Calculated properties

nordenskiöldine (B2CaO6Sn), O self-interstitial
functional: r2SCAN with HSE06 band edges
remark: further charges may be stable
zero-phonon line for electron capture in charge state 0: 2.96 eV
classical activation energy for non-radiative electron capture by a centre of charge 0: 0.01 eV

karrooite (MgO5Ti2) in Cmcm, #63, interstitial H
functional: r2SCAN with HSE06 band edges
remark: further charges may be stable
0–0 transition energy for hole capture starting from charge state 0: 3.85 eV
reorganisation energy λ for hole capture by a centre of charge 0: 0.82 eV
mean energy of the phonons coupled to hole capture by a centre of charge 0: 83 meV
lower limit on the Huang–Rhys factor for hole capture by a center of charge 0: 9.9
classical activation barrier to radiationless hole capture at a centre of charge 0: 2.79 eV
free-to-bound emission peak (radiative hole capture, initial q = 0): 3.03 eV